We ran revTPSS on Cu3Sc2YO6 in C2/m (remark: doubtful) and found that its hole mass (harmonic mean over directions) is 3.829 m_e.